Formula  Space group  Theory  Remark  Longitudinal speed of sound in a polycrystal [km/s]  Transverse speed of sound in a polycrystal [km/s]  Elastic Debye temperature [K]  lab value
Na3VTe4  I-43m  PET-OMAD-S (machine-learned potential)  -  2.314  0.995  108.7  -
cubic intermetallic ScZrRuIr  F-43m  PET-OMat-S (machine-learned potential)  -  5.113  2.710  349.2  -
cubic MgO2  -  DFT (PBEsol)  -  8.785  5.138  803.1  -
cubic Rb2NaCaF6 (rubidium sodium calcium fluoride)  Fm-3m  HSE06 hybrid DFT  -  3.671  1.558  200.3  -
monoclinic Al2PAs  C2/m  DFT (PBEsol)  -  6.413  3.580  421.7  -
cubic Cs2AgPbF6 (cesium silver lead fluoride)  Fm-3m  SevenNet-l3i5 (machine-learned potential)  -  3.327  1.432  175.3  -
tetragonal intermetallic CaCrRh2  P4/mmm  DFT (PBEsol)  -  5.069  2.619  347.8  -
cubic K2NaSb (potassium sodium antimonide)  F-43m  MACE-MPA-0 (machine-learned potential)  -  2.757  1.495  155.2  -
rock-salt AgCl  Fm-3m  PET-OMAD-S (machine-learned potential)  -  3.297  1.163  144.6  longitudinal speed of sound 3.114 km/s (rock salt, 295 K, Hill average of single-crystal elastic constants, ultrasonic pulse), transverse speed of sound 1.194 km/s (rock salt, 295 K, Hill average of single-crystal elastic constants, ultrasonic pulse), Debye temperature 183 K (298 K, calorimetric, room temperature fit)
Cd5HgS4Se2  C2  rVV10  -  3.101  1.704  195.6  -
orthorhombic In2GaAl3Sb6 (indium gallium aluminum antimonide)  C222  DFT (PBEsol)  -  4.107  2.285  241.9  -
monoclinic Ag3NaBr3I  Cm  DFT (PBEsol)  -  2.104  0.856  91.69  -
tetragonal intermetallic MnRu2In3  P4/mmm  r2SCAN meta-GGA  -  4.749  2.609  337.6  -
cubic intermetallic Pt7Au  Fm-3m  PET-OMat-S (machine-learned potential)  -  3.783  1.469  197.5  -
Ba6TiO8  Fm-3m  r2SCAN meta-GGA  -  5.057  2.794  340.6  -
rhombohedral intermetallic Ta5Nb  R-3m  HSE06 hybrid DFT  -  4.399  2.048  259.5  -
cubic LiNbOsGe (lithium niobium osmium germanide)  F-43m  MACE-MPA-0+D3(BJ) (machine-learned potential)  -  5.659  2.644  367.7  -
cubic Ag3BiSe4 (silver bismuth selenide)  P-43m  SevenNet-l3i5 (machine-learned potential)  -  2.850  1.077  117.9  -
rhombohedral Mo3As2P  R32  DFT (PBEsol)  -  6.654  3.790  505.5  -
cubic Cs2TlAlCl6 (cesium thallium aluminum chloride)  Fm-3m  PET-OMAD-S+D3(BJ) (machine-learned potential)  -  3.113  1.535  167.2  -
orthorhombic Al5P2As2Sb  Imm2  DFT (PBEsol)  -  6.069  3.400  396.5  -
cubic Sr2FeTaO6 (strontium iron tantalum oxide)  Fm-3m  SevenNet-l3i5 (machine-learned potential)  -  6.388  3.568  503.2  -
cubic intermetallic TaCo4Cu  F-43m  EAM (force field)  -  4.875  2.452  353.9  -
cubic Mn2GaS4 (manganese gallium sulfide)  Fd-3m  MACE-MPA-0 (machine-learned potential)  not the ground state  5.191  2.729  338.5  -
CaIn2SiGe  C2/m  DFT (PBEsol)  -  4.161  2.330  267.7  -
ScCuZnAl  F-43m  MACE-MPA-0 (machine-learned potential)  -  5.344  2.916  388.6  -